type-B CoSi2(111)/Si(111) interface with Ge substituted for Si, 0.65×10¹⁴ atoms/cm² by r2SCAN (remark: an idealized interface; this method failed its lab check) -> ΔΦ_Bn (doped − undoped) -0.01 eV
Se_Ge at the NiGe(010)/Ge(001) interface, 0.78×10¹⁴ atoms/cm² by r2SCAN (remark: the Fermi level reaches a band edge; an idealized interface; this method failed its lab check) -> ΔΦ_Bn (doped − undoped) -0.01 eV
B in place of Si at the interface of TiSi(010) on Si(110), 1.59×10¹⁴ per cm² by r2SCAN (remark: an idealized interface; this method failed its lab check) -> ΔΦ_Bn (doped − undoped) 0.03 eV
Se substituting for P at the Au(001)/InP(001) interface, 1.43×10¹⁴ atoms/cm² by r2SCAN (remark: the Fermi level reaches a band edge; a lone dopant may differ; an idealized interface; this method failed its lab check on Si and Ge) -> ΔΦ_Bn (doped − undoped) -0.31 eV